Simulation summary

[DFT-r2SCAN] Pt3Si4 (C2/m): energy above hull = 53 meV/atom, cohesive energy = 5.64 eV/atom, states at Fermi level = 0.30 per eV per atom, unenhanced Sommerfeld coefficient = 4.90 mJ/(mol K²), density = 10.35 g/cm³, formation energy with spin-orbit coupling = -0.527 eV/atom
[r²SCAN+rVV10] gold monosulfide (AuS) (C2/m): isochoric heat capacity (50 K) = 17.8 J/(mol K), isochoric heat capacity (100 K) = 28.0 J/(mol K), isochoric heat capacity (200 K) = 40.8 J/(mol K), isochoric heat capacity (298 K) = 45.2 J/(mol K), isochoric heat capacity (600 K) = 48.6 J/(mol K), isochoric heat capacity (1000 K) = 49.4 J/(mol K)